Calculated properties

formula & space group & system & theory & remark & net moment [μB/atom] \\
\hline
tetragonal Ga5 Mn1 Rh4 & P4/mmm, No. 123 & - & r2SCAN & - & 0.28 \\
Ta5SeS2 & Pm & - & r2SCAN+D4 & - & 0.00 \\
monoclinic C3 Mg2 Mn1 N6 & C2/m, No. 12 & - & r2SCAN & - & 0.00 \\
FeMn2CoAl2 & I4/mmm & - & BLYP & - & 1.34 \\
monoclinic Gd2 O5 Si1 & C2/c, No. 15 & - & r2SCAN & - & 0.00 \\
triclinic Bi1 Cl4 K1 & P-1, No. 2 & - & r2SCAN+rVV10 & - & 0.00 \\
O4 Ti1 V1 & - & (010) film, t_film ≈ 8 Å, surface ∥ parent {100}_tet, Se replacing the outermost O & HSE03 & - & 0.17 \\
Zr2Nb2In & P4/mmm & - & r2SCAN & - & 0.00 \\
CaLaAgFeO6 & Pc & - & r2SCAN+U & - & 0.00 \\
trigonal Ir1 Li1 S2 & P-3m1, No. 164 & - & r2SCANh & - & 0.00 \\
Mn3PdF8 & Cmmm & - & r2SCAN+U & - & 0.25 \\
orthorhombic Cs1 Li1 Np1 Te3 & Cmcm, No. 63 & - & r2SCAN+rVV10 & - & 0.00 \\
nissonite (Cu₂Mg₂(PO₄)₂(OH)₂·5H₂O) & - & - & r2SCAN+rVV10 & - & 0.00 \\
GdMoN3 & Cmcm & - & rev-vdW-DF2+U & - & 1.40 \\
KYbW2O8 & C2/c & - & r2SCANh & in its own antiferromagnetic order & 0.00 \\
tetragonal Rh2 Sb2 Sr1 & I4/mmm, No. 139 & - & r2SCAN & - & 0.18 \\